Calculated properties

The point defect Ga_Ge in alpha-germanium monotelluride was studied in r2SCAN+rVV10 with HSE06 band edges, where its transition level above valence band (0/-1) equals 0.00 eV and its transition level below conduction band (0/-1) equals 0.72 eV.
ThSe2Cl2 [C2/m] (+3% biaxial strain in the (001) plane, other dimensions held) was studied in rVV10 (remark: without LO-TO splitting), where its top optical phonon equals 263 cm⁻¹.
Within r2SCAN, baddeleyite-type niobium oxynitride [P21/c] is found to have an elastic constant (C44) of 94.3 GPa, an elastic constant (C55) of 102 GPa, an elastic constant (C66) of 156 GPa, an elastic constant (C15) of 51.1 GPa, an elastic constant (C25) of -4.1 GPa and an elastic constant (C35) of -27.8 GPa.
Within LDA, InPbSb [Cm] is found to have a density of states within about 0.4 eV of the Fermi level of 0.487 states/eV per atom.
Within r2SCAN, Co3PdPt4 [Cmmm] is found to have a volume of 13.9 Å³ per atom.
Within PBEsol, Sc5Co4Si10 [P4/mbm] is found to have a plasma energy (a) of 1.9 eV and a plasma energy (c) of 4.3 eV.
Mg3Ir2Si [Fd-3m] was studied in r2SCAN, where its reflectance (450 nm) equals 48 %, its reflectance (550 nm) equals 49 %, its reflectance (633 nm) equals 50 % and its reflectance (650 nm) equals 50 %.
Co3Ni [R-3m] (-1.5% biaxial strain in the (0001) plane) was studied in MEAM (force field), where its energy relative to the unstrained cell equals 6.135 meV/atom and its mean in-plane stress, positive in tension equals -6.116 GPa.